{"formula": "SrHg2In2", "sg": "I4/mmm, No. 139", "xc": "PBEsol+SOC", "critical temperature for superconductivity with Coulomb parameter μ* = 0.10 [K]": 0.72, "critical temperature for superconductivity with Coulomb parameter μ* = 0.16 [K]": 0.20}
{"formula": "Ni2HfSb", "sg": "P63/mmc", "xc": "PBEsol+SOC", "critical temperature for superconductivity with Coulomb parameter μ* = 0.10 [K]": 0.79, "critical temperature for superconductivity with Coulomb parameter μ* = 0.16 [K]": 0.13}